Calculated properties

We ran PET-OMat-S (machine-learned potential) on the sodium thallium sulfide NaTlS (space group P3m1) and found that its elastic modulus C44 is 0.53 GPa, its Voigt-Reuss-Hill Poisson ratio ν_VRH is 0.344, its longitudinal sound speed in the polycrystalline material is 1.584 km/s, its aggregate shear-wave velocity VS is 0.773 km/s and its Debye temperature from elastic constants is 84.18 K.
When CdCrSi4O10 (space group P4/ncc) is calculated with PBEsol, the elastic modulus C44 is 17.43 GPa, the highest spin moment of any atom is 3.112 μ_B, the Voigt-Reuss-Hill Poisson ratio ν_VRH is 0.388, the longitudinal sound speed in the polycrystalline material is 6.561 km/s, the aggregate shear-wave velocity VS is 2.806 km/s and the Debye temperature from elastic constants is 404.5 K.
When Zr3Co2In3 intermetallic (space group P-62m) is calculated with MACE-MPA-0 (machine-learned potential), the elastic modulus C44 is 60.12 GPa, the Voigt-Reuss-Hill Poisson ratio ν_VRH is 0.301, the longitudinal sound speed in the polycrystalline material is 4.713 km/s, the aggregate shear-wave velocity VS is 2.516 km/s and the Debye temperature from elastic constants is 313.3 K.
When MgMnCoPt (space group F-43m) is calculated with HSE06, the elastic modulus C44 is 64.04 GPa, the highest spin moment of any atom is 4.295 μ_B, the Voigt-Reuss-Hill Poisson ratio ν_VRH is 0.320, the longitudinal sound speed in the polycrystalline material is 4.048 km/s, the aggregate shear-wave velocity VS is 2.082 km/s and the Debye temperature from elastic constants is 279.9 K.
When Ta5Cr4Mo intermetallic (space group P4/mmm) is calculated with PET-OMat-S (machine-learned potential), the elastic modulus C44 is 46.71 GPa, the Voigt-Reuss-Hill Poisson ratio ν_VRH is 0.367, the longitudinal sound speed in the polycrystalline material is 4.753 km/s, the aggregate shear-wave velocity VS is 2.175 km/s and the Debye temperature from elastic constants is 294.1 K.